[G0W0 from r2SCAN] Sn2O3 (ditin trioxide) (R-3): calculated smallest vertical QP gap minus fundamental QP gap (G₀W₀ without e–h interaction) = 0.27 eV
[G0W0 from r2SCAN] TeO2 (tellurium(IV) oxide) (P212121): calculated smallest vertical QP gap minus fundamental QP gap (G₀W₀ without e–h interaction) = 0.12 eV